{"compound": "W3MoO12", "space_group": "Pmmm", "system": "+1.6% biaxial strain in the (010) plane, other dimensions held", "method": "r²SCAN", "energy relative to the unstrained cell [meV/atom]": 11.47, "mean in-plane stress, positive in tension [GPa]": 8.599}
{"compound": "NbRuRhSn", "space_group": "#119", "method": "r²SCAN", "colour CIELAB (L*)": 79, "colour CIELAB (a*)": 0.00, "colour CIELAB (b*)": -3, "colour CIELAB (C*)": 3}
{"compound": "Nd2MgNiO6", "space_group": "#14", "method": "r²SCAN", "remark": "4f moments left out", "net magnetic moment [μB per atom]": 0.00}
{"compound": "MgSiAs2(001) on top of Si(100), fit 3", "method": "r2SCAN+rVV10", "remark": "this method missed its lab check", "valence offset (film less substrate) [eV]": -0.55, "conduction offset (film less substrate) [eV]": 0.15}